DFT results

crystal  space group  case  functional  remark  result  measured
Mg2Pd3P2  No. 12  -  r2SCAN meta-GGA  -  perceptual lightness L* 74; CIELAB a* -1; color parameter b* 7; CIELAB chroma C* 7  -
RhPd2Sb6  No. 162  -  r2SCAN meta-GGA  -  interband part of Im ε(ω) at a photon energy of 3 eV 16; interband part of Im ε(ω) at a photon energy of 5 eV 5.7  -
rutile-type PdF2  No. 136  at 300 K  r2SCAN meta-GGA  -  percentage ratio of third-order to harmonic forces under classical thermal sampling 24; percent 4-phonon contribution to τ⁻¹ of heat-carrying phonons 14; coherence contribution to lattice thermal conductivity in percent 1  -
C12H13ClN2O  Pmn21  -  HSE06 hybrid DFT  -  calculated band gap 3.85 eV  -
Sc2GeTe4  No. 166  temperature: 600, bands: hse06, carriers: holes, doping: 19  strained cells' levels (r2SCAN, without spin-orbit coupling)  -  hole deformation potential Ξh 2.4 eV  -
LaScO3/BaSn0.75Ti0.25O3 on LaScO3(001)  -  -  a dielectric-dependent hybrid + spin-orbit coupling  -  valence-band offset (first layer minus the second layer) 0.235 eV; calculated energy gap of the first layer 6.168 eV; calculated energy gap of the second layer 4.485 eV  -
trigonal Mg3Bi2  -  bismuth vacancy, in the growth that favours it most  r2SCAN+rVV10 with HSE06 band edges  further charges may be stable  midgap formation energy 1.32 eV  -
Cu2Al2TeS3  C2  electrons  r2SCAN + spin-orbit coupling  -  thermoelectric power at 900 K and a carrier density of 1e+18 cm⁻³ -496 μV/K; thermoelectric power at 900 K and a carrier density of 1e+19 cm⁻³ -303 μV/K; thermoelectric power at 900 K and a carrier density of 1e+20 cm⁻³ -148 μV/K  -
LiSr3AuO6  No. 167  -  r2SCAN meta-GGA  -  hole effective mass in the ab plane 3.1 m₀; hole effective mass along the c axis 2.9 m₀  -
wollastonite (CaSiO3)  No. 2  native oxygen interstitial  r2SCAN with HSE06 band edges  -  number of unpaired spins in charge state +2 0.00; number of unpaired spins in charge state +1 1; number of unpaired spins in charge state 0 0.00; number of unpaired spins in charge state -2 0.00  -
YNi5Ga7  Imm2  -  r2SCAN meta-GGA  -  mean atoms-in-molecules (AIM) charge on Y 1.65 e; mean atoms-in-molecules (AIM) charge on Ni -0.41 e; mean atoms-in-molecules (AIM) charge on Ga 0.06 e  -
Mg2In3GaO8  No. 166  lead incorporated on the indium sublattice, 1 in 12  r2SCAN+rVV10  -  cell spin magnetic moment 0.926 μB; maximum spin magnetic moment on a single atom 0.173 μB  -
VGe2  No. 70  -  r2SCAN meta-GGA  -  lowest q = 0 optical phonon frequency ν_opt (minus sign if imaginary) 103.4 1/cm  -
Eu2MgH6  P-3m1  -  r2SCAN meta-GGA  -  electron DOS effective mass 1.1 m₀; effective conduction band density of states (300 K) 2.9e+19 cm⁻³; energy offset of the next same-spin conduction band 0.55 eV; energy offset to the CBM of the other spin channel 0.35 eV; mh 1.2 m₀; hole density-of-states effective mass 2.3 m₀  -
SrPdO3  Cmcm  -  r2SCAN meta-GGA  -  elastic stiffness C44 78.7 GPa; elastic stiffness C55 62.9 GPa; elastic stiffness C66 85.8 GPa  -
Sr2Sn3O8  No. 12  mobile holes (h⁺)  r2SCAN + spin-orbit coupling  The holes are so heavy that they may hop rather than move in bands, which the calculation assumes  (PF/τ)_max (300 K) 14 ×10¹⁰ W/(m K² s); (PF/τ)_max (600 K) 20 ×10¹⁰ W/(m K² s); (PF/τ)_max (900 K) 23 ×10¹⁰ W/(m K² s)  -
Fe4Al13  No. 12  -  r2SCAN meta-GGA  -  resistivity–mean free path product along the worst axis 81.6 ×10⁻¹⁶ Ω m²  -
Na2Mn2VSe4  No. 12  -  r2SCAN shifted to the HSE06 gap  -  calculated offset of the absorption onset above the band gap 0.09 eV; direct optical absorption onset E_onset at 10 μm⁻¹ 3.19 eV; direct absorption coefficient at 589 nm 0.00 per μm; η_max of an ideal 0.5 μm thick solar cell (direct transitions only) 8.9 %  -
YZr3Ir2  No. 26  -  r2SCAN meta-GGA  -  resistivity–mean free path product along the worst axis 25.7 ×10⁻¹⁶ Ω m²  -
CdIn2SiAs4  I-42m  -  r2SCAN meta-GGA  -  G-modulus 31 GPa; E 80.6 GPa  -
Al6MoO12  No. 148  -  r2SCAN meta-GGA  -  G-modulus 123 GPa; E 314 GPa  -
gamma0-Li2ZnSiO4  -  -  r2SCAN shifted to the HSE06 gap  -  direct optical absorption onset E_onset at 1 μm⁻¹ 6.22 eV; calculated offset of the absorption onset above the band gap 0.38 eV; direct optical absorption onset E_onset at 10 μm⁻¹ 6.83 eV; direct absorption coefficient at 589 nm 0.00 per μm; η_max of an ideal 0.5 μm thick solar cell (direct transitions only) 0.0 %  -
Mg6IrCu5  Cmmm  -  r2SCAN meta-GGA  -  N(EF) with SOC 0.35 per eV per atom; cohesive energy Ec including the spin-orbit interaction 3.13 eV per atom  -
a-W57Ti35Zn8  -  -  r2SCAN meta-GGA  a learned potential made the glass  density 12.834 g/cm3; mean coordination number ⟨r⟩ 12.652; average nearest-neighbor bond length 2.879 Å; formation energy E_f 0.227 eV per atom  -
BaAu2Sb2  No. 11  Sb-121 Mossbauer data  r2SCAN+rVV10  -  average Mössbauer isomer shift (IS) referenced to InSb -0.81 mm/s  -
RbPbCrF6  No. 143  -  r2SCAN+U  -  ab-plane effective electron mass 3.4 m₀; effective electron mass in the c direction 2.4 m₀  -
Zr2ZnN  No. 166  -  r2SCAN meta-GGA  -  density of states at the Fermi level 0.44 per eV per atom  -
Fe6AlSi  No. 187  -  DFT (PBEsol)  -  ΔHf -0.23 eV per atom  -
Ti3Cu4  No. 139  -  r2SCAN meta-GGA  -  interband part of Im ε(ω) at a photon energy of 3 eV 13; interband part of Im ε(ω) at a photon energy of 5 eV 9.7  -
HfZr2PtTe8  No. 156  selenium incorporated on the tellurium sublattice (site 3 of 8), 1 in 32  MACE-MPA-0 (machine-learned potential)  doubtful: it includes the strain energy of another functional's geometry  substitution energy E_sub -0.64 eV  -
LaBiOSe2  No. 129  selenium vacancy, site 2c at 0.25 0.25 0.81  DD-RSH-CAM  further charges may be stable; By its imaginary polar vibration the perfect crystal would distort at 0 K, and these numbers are for the undistorted form  (2+/+) charge transition level above the VBM 0.92 eV; (2+/+) charge transition level below the CBM 0.00 eV; (+/0) charge transition level above the VBM 0.92 eV; (+/0) charge transition level below the CBM 0.00 eV  -
diopside (CaMgSi2O6)  -  -  r2SCAN meta-GGA  -  ΔHf -3.19 eV per atom  formation enthalpy = -3206.2 kJ/mol (diopside, 298 K)